Simulation summary

We ran r2SCAN + SOC on mobile holes (h⁺) in monoclinic IrAsS4 (C2/m, #12) (remark: The undoped crystal's own electrons and holes change the coefficient by 10 μV/K or more up to 10¹⁹ per cm³ at 600 K and up to 10²⁰ at 900 K, and the second set's often at heavier doping and lower temperature too. Those values, of which some even have their sign reversed, hang on the gap, and on giving electrons and holes the same relaxation time. r2SCAN usually makes a gap too narrow. HSE06 gives these bands a gap of 0.91 eV) and found that its Seebeck coefficient at 600 K (doping 1e+18 per cm³) is -88 μV/K, its Seebeck coefficient at 600 K (doping 1e+19 per cm³) is 381 μV/K, its Seebeck coefficient at 600 K (doping 1e+20 per cm³) is 348 μV/K and its Seebeck coefficient at 600 K (doping 1e+21 per cm³) is 162 μV/K. We ran HSE06 on tetragonal VTiGaO6 (P4_2nm, #102) and found that its computed least direct gap is 2.41 eV and its computed band gap with spin-orbit coupling is 2.41 eV. We ran r2SCAN on a 2D sheet of trigonal InGeTe3 (P-31m, #162) (layer count 4) and found that its surface electron affinity is 4.58 eV. When cubic Cs2ZnFeC6N6 (Fm-3m, #225) is calculated with r2SCAN, the mean electron effective mass is 3.50 electron masses. When monoclinic V2ScSr2O9 (P2_1/m, #11) is calculated with r2SCAN+U, the volume is 13.9 Å³ per atom. We ran HSE06 on an Ag vacancy (VAg) in tetragonal BeAg2GeSe4 (I-4, #82) (on the 2a site, fractional coordinates 0, 0, 0) and found that its transition level above valence band (0/-1) is 0.06 eV and its transition level below conduction band (0/-1) is 1.64 eV. When Rb2AgPS4 (P-1) is calculated with r2SCAN+rVV10, the energy above hull is 0.0 meV/atom, the cohesive energy is 3.48 eV/atom and the density is 3.41 g/cm³. When orthorhombic TiTe5 (Cmmm, #65) is calculated with MACE-MPA-0 (machine-learned potential), the lowest optical phonon at the zone centre (negative if imaginary) is -40.83 cm⁻¹. When monoclinic C12H14N2O2S (P2_1, #4) is calculated with r2SCAN+rVV10, the energy above hull is 193 meV/atom, the cohesive energy is 4.80 eV/atom and the density is 1.51 g/cm³. We ran r2SCAN+rVV10 on the rhombohedral SrZrN2(10-14)/orthorhombic GdAlO3(100) interface and found that its work of separation is 1.41 J/m², its shortest distance across is 2.27 Å and its interface dipole is -1.14 eV. When Sc6Si2SeS3 (C2/m) is calculated with r2SCAN, the states at the Fermi level is 0.30 per eV per atom. When orthorhombic Ti2Sc (Cmcm, #63) is calculated with r2SCAN, the unscreened plasma energy of free electrons is 1.65 eV, the least unscreened plasma energy over polarisations is 0.70 eV, the lowest plasmon is 8.35 eV, the sunlight absorbed by an opaque piece is 43 %, the daylight through a 10 nm film is 19 % and the width of hyperbolic range is 0.00 eV. When interstitial Se in rock-salt PbSe (Fm-3m) (in the growth that favours it most) is calculated with r2SCAN+rVV10 with HSE06 band edges, the formation energy with Fermi level at valence band top (charge +2) is 1.73 eV, the formation energy with Fermi level at valence band top (charge +1) is 1.74 eV, the formation energy with Fermi level at valence band top (charge 0) is 1.72 eV and the formation energy with Fermi level at valence band top (charge -2) is 3.52 eV. When trigonal RhCu2K3Cl9 (P-3m1, #164) is calculated with r2SCAN, the magnetisation is 0.034 T and the spin polarisation at Fermi level is -100 %. We ran r2SCAN on Y3Cu2CmO8 (P4mm) and found that its net moment is 0.00 μB per formula unit. We ran r2SCAN on triclinic Ru4Fe2Y3 (P-1, #2) and found that its electrons per atom (filled shells, Y 4d) is 2.1, its band centre from the Fermi level (filled shells, Y 4d) is -2.20 eV, its electrons per atom (filled shells, Fe 3d) is 6.6, its band centre from the Fermi level (filled shells, Fe 3d) is -2.82 eV, its electrons per atom (filled shells, Ru 4d) is 7.4 and its band centre from the Fermi level (filled shells, Ru 4d) is -2.36 eV. When monoclinic Au4Ag2Ba3 (C2/m, #12) is calculated with r2SCAN, the bulk modulus is 47 GPa. We ran r2SCAN on monoclinic Ge5SSeTe3 (Cm, #8) (-2% biaxial strain parallel to (001)) and found that its lowest optical phonon at the zone centre (negative if imaginary) is 39.47 cm⁻¹. We ran HISS on orthorhombic MnCd4Se2Te3 (Imm2, #44) (remark: not the ground state) and found that its net magnetic moment is 0.50 μB per atom. When tetragonal AlGaCu2Te4 (I-42m, #121) is calculated with HSE06 + SOC, the undoped Seebeck coefficient (a, 600 K) is -321 μV/K, the undoped Seebeck coefficient (a, 900 K) is -234 μV/K, the undoped Seebeck coefficient (c, 600 K) is -194 μV/K and the undoped Seebeck coefficient (c, 900 K) is -107 μV/K. When triclinic NiCu4Si2S7 (P1, #1) is calculated with HSE06, the largest spin moment on one atom is 1.456 μB. When orthorhombic BiMg5 (Pmmn, #59) is calculated with r2SCAN, the volume is 23.8 Å³ per atom. When triclinic VNbS3 (P-1, #2) is calculated with r2SCAN+rVV10, the density is 4.60 g/cm³, the energy above competing phases is 5 meV/atom, the cohesive energy is 5.55 eV/atom and the states at Fermi level is 0.11 per eV per atom. When a cubic W3Ta(211) slab (Fm-3m, #225) is calculated with r2SCAN, the surface energy is 3.67 J/m².